DFT results

Task: estimate the r²SCAN+rVV10 with HSE06 band edges result for the selenium self-interstitial (Se$_\text{i}$) in Janus SnSeS [P3m1, #156] (at the defect's most favorable μ limit) (remark: further charges may be stable).
Answer: energy of formation for net charge +3 with the electron chemical potential at the VBM -0.77 eV and energy of formation for net charge +2 with the electron chemical potential at the VBM -0.20 eV

Q: What does r²SCAN with HSE06 band edges give for the gallium self-interstitial (Ga$_\text{i}$) in orthorhombic Ba$_{2}$Ga$_{6}$O$_{11}$ [Pnnm, #58] (at the defect's most favorable μ limit)?
A: The energy of formation for net charge +3 with the electron chemical potential at the VBM is -6.23 eV, the energy of formation for net charge +2 with the electron chemical potential at the VBM is -3.06 eV, the energy of formation for net charge 0 with the electron chemical potential at the VBM is 3.24 eV and the energy of formation for net charge -1 with the electron chemical potential at the VBM is 8.09 eV.